crystal, space group, method, remark, result
NiPd, "P4/nmm, no. 129", DFT-r2SCAN, -, total magnetic moment 1.03 μB per formula unit
AgFeF5, C2/m, r2SCAN+U, -, magnetic moment 0.00 μB/formula unit
Mn₆Ge₂P, "P6̄2m, no. 189", HSEsol, -, net magnetic moment 19.20 μB/formula unit
Ca2LaFeO6, Fm-3m, DFT-r2SCAN, not the ground state, total magnetic moment per formula unit 3.0 μB
Ti2FeRh5, Pbam, DFT-r2SCAN, -, total magnetic moment per formula unit 0.00 μB
MnIr3, P2/m, optB88-vdW, -, net moment per formula unit 0.00 μB
diaboleite (H₄Pb₂CuO₄Cl₂), -, TASK, other calculations of this phase find no net moment, total magnetic moment 1.00 μB per formula unit
TiAuCu₂, "P4/mmm, no. 123", DFT-PBE, another spin order may be lower, magnetic moment 0.54 μB per formula unit
Cr₂₃C₆, "Fm3̄m, no. 225", DFT-PBEsol, -, net magnetic moment 0.00 μB/formula unit
Ba₂WCrO₆, "I4/mmm, no. 139", PBE+U, -, magnetic moment 0.00 μB/formula unit
Sc₁₀Ge₃Sb₃, "P6̄2m, no. 189", r2SCAN+rVV10, -, total spin moment 0.00 μB per formula unit
NdPt₂O₄, "I4₁/a, no. 88", r2SCAN+rVV10, 4f moments left out, net magnetic moment 0.00 μB per formula unit